DFT results

monoclinic Sr₂BiTaO₆ (space group C2/m) / DFT-PBEsol / unit cell volume (Z = 2) 293.2 Å³
trigonal ZnHg₅S₂Te₄ (space group P3m1) / DFT-PBEsol / unit cell volume (12 atoms) 362.3 Å³
cubic Hf₃Pt₃Sb₄ (space group I-43d) / DFT-r2SCAN / unit cell volume 831.2 Å³ / number of atoms in the cell 40
hexagonal NbMoPt₆ (space group P-6m2) / DFT-PBEsol / unit cell volume 121.5 Å³ / number of atoms in the cell 8 / volume per atom 15.19 Å³